formula, space group, theory, volume of the unit cell [Å³], number of formula units Z
Mn2NiSn, P4/mmm, DFT-PBEsol, 54.14, 1
cubic intermetallic Mg3Zn, Pm-3m, DFT-PBEsol, 78.93, 1